First-principles data

r²SCAN run on MnSb2 (manganese diantimonide) (I4/mcm) finished: total magnetization = 0.00 μB per formula unit
r²SCAN run on Na2PtO2 (Immm) finished: total magnetic moment = 0.00 μB/formula unit
r²SCAN run on Ba1 Cr1 S3 (Pnma) finished: total spin moment per formula unit = 0.00 μB
r²SCAN+rVV10 run on Gd5 O12 Y3 (I212121) (remark: the magnetic order is undecided) finished: total spin moment = 7.0 μB per formula unit
r²SCAN+rVV10 run on Cs1 Hf2 Lu1 O6 (Cmcm) finished: net moment per formula unit = 0.00 μB
PBE+U run on LiCrAsO4 (Pnma) finished: total magnetic moment per formula unit = 0.00 μB
r²SCAN run on Ti3Te4 (R-3m) (remark: other calculations of this phase find no net moment) finished: net magnetic moment = 3.92 μB per formula unit
r²SCAN run on Cr1 Na3 Ni3 O8 (R-3m) (remark: another spin order may be lower) finished: net magnetic moment = 5.00 μB/formula unit